formula  symmetry  functional  remark  result  measured
Mg₄WO₅  I4/m  harmonic phonons (r²SCAN+U, with PBEsol+U's Born charges)  -  largest imaginary phonon frequency (r2SCAN+U, reported as negative, 0 if none) 0 cm-1; highest r2SCAN+U phonon frequency 722 cm-1; average phonon frequency (r2SCAN+U) 360 cm-1; upper limit over lower limit of the lowest-frequency gap in the r2SCAN+U phonon spectrum (set to 1 without a gap) 1.03; zero-point energy (r2SCAN+U) 67.0 meV atom⁻¹; vibrational entropy at 298 K (r2SCAN+U) 165 J/(mol K)  -
Ba2Pd2Cu  C2/c  r²SCAN  -  distance to the convex hull 55 meV atom⁻¹; atomisation energy per atom 3.65 eV per atom; DOS at the Fermi level 0.38 per eV per atom; bare electronic specific heat coefficient γ 4.50 mJ/(mol K²); mass per unit volume 7.18 g/cm³  -
Ba₂₃HgSb₈(BO₃)₈  P3m1  a learned potential, harmonic, on a structure that the potential relaxed and DFT didn't  -  upper-to-lower edge frequency ratio of the lowest phonon band gap (machine-learning potential, 1 if no gap) 1.98; vibrational zero-point energy calculated with a machine learning force field 59.0 meV atom⁻¹; harmonic lattice entropy at 298 K from ML force field phonons 1984 J/(mol K)  -
TaNi5Cu2  I4/mmm  r²SCAN, harmonic, at constant volume  -  r²SCAN-calculated harmonic lattice heat capacity Cv at 298 K 185.6 J/(mol K)  -
Ru₃NiGa₂  P-3m1  PBEsol+DMFT  -  Sommerfeld coefficient γ 19.164 mJ/(mol K²)  -
TiMnRu₂  Fm-3m  r²SCAN  -  distance to the convex hull 32 meV atom⁻¹; atomisation energy per atom 5.58 eV per atom; DOS at the Fermi level 0.70 per eV per atom; bare electronic specific heat coefficient γ 6.56 mJ/(mol K²); mass per unit volume 9.06 g/cm³  -
glassy Ge–Te–Se (23 at.% Ge, 44 at.% Te and 33 at.% Se)  -  r²SCAN+rVV10  a learned potential made the glass  S_vib at room temperature 5.40 k_B per atom; zero-point energy (ZPE) 23.2 meV atom⁻¹  -
RuCo₂NiAl₂  P3m1  PBEsol+DMFT  -  Sommerfeld coefficient γ 32.100 mJ/(mol K²)  -
WTiMo₂Te₈  Pmm2  PBEsol+DMFT  -  Sommerfeld coefficient γ 12.44 mJ/(mol K²)  -
CdPbPAs  I2₁2₁2₁  PET-OMAD-S (machine-learned potential)  -  lowest optical-branch frequency at the BZ center (negative for an imaginary mode) 44.13 cm-1; coefficient of linear expansion at room temperature averaged over the three principal axes 4.092 ppm/K; mean Gruneisen parameter ⟨γ⟩ (300 K) 0.437; molar heat capacity at constant pressure and 300 K 94.52 J/(mol K); S(298.15 K) 160.32 J/(mol K)  -
V₆GaAl₅  Immm  r²SCAN  -  atomisation energy per atom 4.38 eV per atom; DOS at the Fermi level 0.36 per eV per atom; bare electronic specific heat coefficient γ 10.1 mJ/(mol K²); mass per unit volume 4.88 g/cm³  -
TaCo2Al  Fm-3m  PBEsol+DMFT  -  Sommerfeld coefficient γ 19.448 mJ/(mol K²)  -
Ba₂Au₃Ga₄Sb  P-4m2  r²SCAN  -  distance to the convex hull 67 meV atom⁻¹; atomisation energy per atom 3.43 eV per atom; DOS at the Fermi level 0.33 per eV per atom; bare electronic specific heat coefficient γ 7.8 mJ/(mol K²); mass per unit volume 8.88 g/cm³; E_form (SOC) -0.619 eV per atom  -
Sc₃MgN  Cm  r²SCAN  -  distance to the convex hull 62 meV atom⁻¹; atomisation energy per atom 4.56 eV per atom; DOS at the Fermi level 0.67 per eV per atom; bare electronic specific heat coefficient γ 7.90 mJ/(mol K²); mass per unit volume 3.02 g/cm³  -
glassy ZnSnO (atomic ratio Zn:Sn:O = 28.6:14.3:57.1)  -  r²SCAN+rVV10  a learned potential made the glass  S_vib at room temperature 2.66 k_B per atom; zero-point energy (ZPE) 61.8 meV atom⁻¹  -
Sr₃Ga₂As₄  C2/c  r²SCAN+rVV10  -  heat capacity at constant volume (50 K) 85.5 J/(mol K); heat capacity at constant volume (100 K) 161.1 J/(mol K); heat capacity at constant volume (200 K) 204.3 J/(mol K); heat capacity at constant volume (298 K) 215.1 J/(mol K); heat capacity at constant volume (600 K) 222.3 J/(mol K); heat capacity at constant volume (1000 K) 223.2 J/(mol K)  -
V₃S₅  P-1  r²SCAN  -  distance to the convex hull 25 meV atom⁻¹; atomisation energy per atom 4.75 eV per atom; DOS at the Fermi level 0.35 per eV per atom; bare electronic specific heat coefficient γ 6.56 mJ/(mol K²); mass per unit volume 3.67 g/cm³  -
Cr2AlC MAX phase  P63/mmc  r²SCAN, quasi-harmonic to first order, at constant pressure, with the electrons' part, if any  -  constant-pressure heat capacity Cp at room temperature computed with the r2SCAN functional 80.0 J/(mol K)  heat capacity = 84 J/(mol K) (ceramic, 298 K)
Na2PdP2O7  C2/c  r²SCAN  -  S_vib at 50 K 17 J/(mol K); S_vib at 100 K 59 J/(mol K); S_vib at 200 K 146 J/(mol K); S_vib at 298 K 220 J/(mol K); S_vib at 600 K 384 J/(mol K); S_vib at 1000 K 523 J/(mol K)  -
TaCoGa  P-6m2  r²SCAN  -  distance to the convex hull 154 meV atom⁻¹; atomisation energy per atom 5.37 eV per atom; DOS at the Fermi level 0.54 per eV per atom; bare electronic specific heat coefficient γ 3.81 mJ/(mol K²); mass per unit volume 12.22 g/cm³; E_form (SOC) -0.200 eV per atom  -
Mn₂ScO₆  P-31m  r²SCAN+U  -  distance to the convex hull 82 meV atom⁻¹; DOS at the Fermi level 0.80 per eV per atom; bare electronic specific heat coefficient γ 16.92 mJ/(mol K²); mass per unit volume 4.51 g/cm³  -
Ti₂Ag  Fmmm  PBEsol+DMFT  -  Sommerfeld coefficient γ 5.463 mJ/(mol K²)  -
KTl(CN)₄  I4₁/a  r²SCAN  -  heat capacity at constant volume (50 K) 73 J/(mol K); heat capacity at constant volume (100 K) 128 J/(mol K); heat capacity at constant volume (200 K) 181 J/(mol K); heat capacity at constant volume (298 K) 199 J/(mol K); heat capacity at constant volume (600 K) 216 J/(mol K); heat capacity at constant volume (1000 K) 229 J/(mol K)  -
Cr3GeC  Cmcm  r²SCAN  -  distance to the convex hull 0.0 meV atom⁻¹; atomisation energy per atom 4.43 eV per atom; DOS at the Fermi level 0.45 per eV per atom; bare electronic specific heat coefficient γ 5.30 mJ/(mol K²); mass per unit volume 6.77 g/cm³  -
BaCaAg3  Cmcm  r²SCAN  -  distance to the convex hull 17 meV atom⁻¹; atomisation energy per atom 2.83 eV per atom; DOS at the Fermi level 0.48 per eV per atom; bare electronic specific heat coefficient γ 5.70 mJ/(mol K²); mass per unit volume 5.83 g/cm³  -
CrPd3  I4/mmm  r²SCAN  -  distance to the convex hull 15 meV atom⁻¹; atomisation energy per atom 4.09 eV per atom; DOS at the Fermi level 1.02 per eV per atom; bare electronic specific heat coefficient γ 9.64 mJ/(mol K²); mass per unit volume 10.45 g/cm³  -
MnCo3  Pmmn  r²SCAN  -  distance to the convex hull 181 meV atom⁻¹; atomisation energy per atom 4.28 eV per atom; DOS at the Fermi level 0.86 per eV per atom; bare electronic specific heat coefficient γ 8.12 mJ/(mol K²); mass per unit volume 8.27 g/cm³  -
Sr₃InO  Pm-3m  r²SCAN+rVV10  -  distance to the convex hull 0.0 meV atom⁻¹; atomisation energy per atom 3.76 eV per atom; DOS at the Fermi level 0.37 per eV per atom; bare electronic specific heat coefficient γ 4.40 mJ/(mol K²); mass per unit volume 4.71 g/cm³  -
Ca₄SnTe₅  I4/mmm  r²SCAN+rVV10  -  S_vib at 50 K 67 J/(mol K); S_vib at 100 K 178 J/(mol K); S_vib at 200 K 329 J/(mol K); S_vib at 298 K 424 J/(mol K); S_vib at 600 K 596 J/(mol K); S_vib at 1000 K 722 J/(mol K)  -
SrAg₄Br₈  R-3m  r²SCAN+rVV10  -  distance to the convex hull 79 meV atom⁻¹; atomisation energy per atom 2.80 eV per atom; DOS at the Fermi level 0.91 per eV per atom; bare electronic specific heat coefficient γ 27.8 mJ/(mol K²); mass per unit volume 4.96 g/cm³  -
glassy AlSiYOx (Al:Si:Y = 43:34:23)  -  r²SCAN+rVV10  a learned potential made the glass  S_vib at room temperature 1.84 k_B per atom; zero-point energy (ZPE) 89.5 meV atom⁻¹  -
La₃Au₂In  P4/mmm  r²SCAN  -  distance to the convex hull 50 meV atom⁻¹; atomisation energy per atom 4.28 eV per atom; DOS at the Fermi level 0.78 per eV per atom; bare electronic specific heat coefficient γ 10.98 mJ/(mol K²); mass per unit volume 9.10 g/cm³; E_form (SOC) -0.783 eV per atom  -